delafossite AgAlO2 in R-3m, Ag 3d5/2 core level / DFT-HSE06 / EB referred to the valence-band maximum (VBM): 365.05 eV
Mg3Ge6Sb8 in P4332, Ge 3d core-level photoemission, reference: germanium, in space group 227 / DFT-r2SCAN / EB referred to the valence-band maximum (VBM): 28.98 eV / ΔBE: -0.38 eV / ΔBE (initial-state contribution): -0.35 eV / screening contribution to the core-level shift: -0.03 eV
W7MoSe16 in P-6m2, Se 3d5/2 core level / DFT-HSE06 / EB referred to the valence-band maximum (VBM): 53.46 eV
ZnWO4 in P2/c, W 4f core level, reference: tungsten, in space group 229 / DFT-r2SCAN / EB referred to the valence-band maximum (VBM): 32.87 eV / ΔBE: 1.47 eV / ΔBE (initial-state contribution): 0.04 eV / screening contribution to the core-level shift: 1.42 eV